Simulation summary

## B$_{4}$F$_{4}$H$_{16}$P$_{4}$ (Cm), gap: HSE06, wavelength: 589, thickness: 500
an independent-particle absorption spectrum (r²SCAN+rVV10, shifted to HSE06's gap) results
calculated height of the onset of absorption above the band gap: 0.02 eV
refractive index at 589 nm: 1.69
birefringence at 589 nm: 0.131

## anatase (O$_{2}$Ti), Al–Mg defect pair ($\mathrm{Al_{Ti}}$–$\mathrm{Mg_{Ti}}$)
HSE06 results
binding energy (positive if they attract) (Fermi level at mid-gap): -0.14 eV
binding energy (positive if they attract) (Fermi level at the conduction band's bottom): -0.14 eV

## CuPt$_{2}$Y (P4/mmm), with the lattice vectors of YPt$_{2}$Pd
N12 results
lowest optical phonon at the zone centre (negative if imaginary): 69.52 cm⁻¹

## As$_{2}$MnPd$_{7}$(116) surface (I4/mmm)
r²SCAN results
surface energy: 1.2 J/m²

## P63/mmc Ti2AlC(0001) on Im-3m Mo(110)
r²SCAN+rVV10 results
work of separation: 4.84 J/m²
shortest distance across: 2.59 Å
contact potential: 0.11 eV

## KScTe$_{2}$ (P$\bar{4}$2$_{1}$m)
LDA results
hole mass (harmonic mean over directions): 0.604 m_e

## Co$_{2}$CrNi (P4/mmm)
r²SCAN results
formation energy: 0.1 eV per atom

## Mg5CdO6 (C2/m), at 600 K
r²SCAN results
frequency below which heat is carried (50%): 87 cm-1
frequency below which heat is carried (90%): 330 cm-1